[BEEF-vdW] Au₆MnTi (space group C2/m, #12): unit cell volume (16 atoms) = 285.3 Å³